{"formula": "Y2La", "sg": "P-6m2", "xc": "PET-OMat-S (machine-learned potential)", "cell volume V [Å³]": 206.4, "number of formula units Z": 2}
{"formula": "Ta3W2Mo", "sg": "Cmmm", "xc": "EAM (force field)", "cell volume V [Å³]": 402.1, "number of formula units Z": 4}
{"formula": "Al4Bi2O9", "sg": "Pbam", "xc": "PBE", "conventional cell volume [Å³]": 370.7, "number of atoms in the cell": 30}
{"formula": "Au2ScInSi2", "sg": "P-6m2", "xc": "PET-OMAD-S (machine-learned potential)", "unit-cell volume [Å³]": 107.8, "number of atoms in the cell": 6}
{"formula": "Ba3Mn2O5F2", "sg": "I4/mmm", "xc": "PBE+U", "cell volume (Z = 2) [Å³]": 370.1}
{"formula": "C3Si", "sg": "Imm2", "xc": "GFN1-xTB (tight binding)", "conventional cell volume (Z = 4) [Å³]": 152.6}
{"formula": "L10 titanium aluminide", "xc": "r2SCAN+rVV10", "unit cell volume [Å³]": 31.98, "number of atoms in the cell": 2}
{"formula": "Al4Ru2Th3", "sg": "P-6", "xc": "r2SCAN", "unit cell volume (9 atoms) [Å³]": 189.8, "volume per atom [Å³]": 21.09}
{"formula": "K2GeF6 (potassium hexafluorogermanate)", "sg": "Fm-3m", "xc": "SevenNet-l3i5 (machine-learned potential)", "volume of the unit cell (36 atoms) [Å³]": 587.4}
{"formula": "Ag2PtCl6 (silver hexachloroplatinate)", "sg": "P-31m", "xc": "r2SCAN", "unit cell volume [Å³]": 200.6, "number of atoms in the cell": 9}
{"formula": "AlMn2V", "sg": "Fm-3m", "xc": "PBEsol", "remark": "doubtful", "unit cell volume [Å³]": 189.2, "number of atoms in the cell": 16, "volume per atom [Å³]": 11.83}
{"formula": "rock salt calcium sulfide", "xc": "PBE", "conventional cell volume [Å³]": 186.8, "number of formula units Z": 4}
{"formula": "ZrTiN2", "sg": "P4/mmm", "xc": "PBEsol", "unit cell volume [Å³]": 42.76, "number of formula units Z": 1}
{"formula": "KRbAsOF5", "sg": "Imm2", "xc": "PBEsol", "unit cell volume (Z = 2) [Å³]": 300.5, "volume per atom [Å³]": 16.69}
{"formula": "FeAlRh2O6", "sg": "R3", "xc": "r2SCAN+U", "volume of the conventional unit cell (hexagonal axes, 30 atoms) [Å³]": 300.6, "volume per atom [Å³]": 10.02}
{"formula": "Au6PtMg", "sg": "I4/mmm", "xc": "r2SCAN", "unit-cell volume (16 atoms) [Å³]": 273.1}
{"formula": "MoLi2Te4", "sg": "I-42m", "xc": "r2SCAN+rVV10", "unit cell volume [Å³]": 455.7, "number of formula units Z": 2}
{"formula": "SnInMn", "sg": "P4/nmm", "xc": "r2SCAN", "cell volume V [Å³]": 132.5, "number of atoms in the cell": 6, "volume per atom [Å³]": 22.09}
{"formula": "NaAgCr2F8", "sg": "Immm", "xc": "PBEsol", "conventional cell volume [Å³]": 326.8, "number of formula units Z": 2}
{"formula": "Al3Y4Sr4Ba4SiO17N2F", "sg": "Cm", "xc": "r2SCAN", "unit cell volume [Å³]": 2029, "number of formula units Z": 4}
{"formula": "BeLiSb", "sg": "P4/nmm", "xc": "PBEsol", "unit-cell volume [Å³]": 98.32, "number of atoms in the cell": 6, "volume per atom [Å³]": 16.39}
{"formula": "HfGeSn4N8", "sg": "Pm", "xc": "PBEsol", "cell volume V (Z = 1) [Å³]": 221.1}
{"formula": "Pt5Mo3", "sg": "Cmmm", "xc": "PBEsol", "unit-cell volume [Å³]": 239.5, "number of formula units Z": 2, "volume per atom [Å³]": 14.97}
{"formula": "SnCuPr", "sg": "P63mc", "xc": "r2SCAN", "volume of the unit cell (6 atoms) [Å³]": 142.6}
{"formula": "ZrS2 (zirconium disulfide)", "sg": "Fm-3m", "xc": "GFN1-xTB (tight binding)", "unit cell volume [Å³]": 244.9, "number of formula units Z": 4}
{"formula": "C3H8S2", "sg": "P21/c", "xc": "r2SCAN+D4", "unit cell volume (52 atoms) [Å³]": 534.0, "volume per atom [Å³]": 10.27}
{"formula": "AlRu2Nb", "sg": "Fm-3m", "xc": "AM05", "cell volume [Å³]": 230.1, "number of atoms in the cell": 16}
{"formula": "ZrSiC2", "sg": "P3m1", "xc": "PBEsol", "volume of the conventional unit cell [Å³]": 105.3, "number of atoms in the cell": 8}
{"formula": "AuNa2Rb3Sb2", "sg": "R-3m", "xc": "PBEsol", "conventional cell volume (hexagonal axes, Z = 3) [Å³]": 803.5}
{"formula": "K2NpS4", "sg": "I4/mmm", "xc": "r2SCAN+rVV10", "unit cell volume (Z = 2) [Å³]": 408.1, "volume per atom [Å³]": 29.15}
{"formula": "Au3K3As2", "sg": "R-3m", "xc": "r2SCAN", "cell volume V (hexagonal axes) [Å³]": 663.8, "number of formula units Z": 3}
{"formula": "Ga4V2Zn", "sg": "I4/mmm", "xc": "r2SCAN", "cell volume V (Z = 2) [Å³]": 214.5, "volume per atom [Å³]": 15.32}